Compound, Space group, Method, Remark, Result
NdCuW2O8, P-1, r2SCAN shifted to the HSE06 gap, 4f levels left out, computed absorption onset relative to the band gap 0.21 eV; direct-transition absorption onset at α = 10 × 10⁴ cm⁻¹ 3.19 eV; direct contribution to the absorption coefficient at 589 nm 0.00 per μm; ideal solar cell efficiency for a 0.5 μm thick absorber with direct absorption only 7.0 %
Ir2HfAl, I4/mmm, PBEsol + spin-orbit coupling, -, temperature coefficient of resistivity at 300 K 0.35 % per K; ρ(77 K) 2.4 μΩ-cm; 8 nm wire resistivity at 300 K along the best of three axes 7.0 μΩ-cm; 300 K current-weighted mean free path of conduction electrons 15 nm; Drude scattering time τ at 300 K 15 fs; Wiedemann–Franz electronic thermal conductivity at 300 K 60 W/(m·K)
RbTlMgF6, Imma, r2SCAN, -, "a-axis hole mass mh,a 1.7 m₀; hole mass along the b-axis 8.0 m₀"
LaPtZn4, Pmma, r2SCAN, -, electric field gradient Vzz at La 5.22 ×10²¹ V/m²; absolute value of the nuclear quadrupole coupling constant of lanthanum 26.0 MHz; highest nuclear quadrupole resonance frequency of lanthanum 5.50 MHz